At the r2SCAN level, Ta2VCN2 (space group Cm) (on the lattice of Ta2NbCN2) (remark: doubtful) shows an intraband plasma frequency ωp (isotropic average) of 3.390 eV.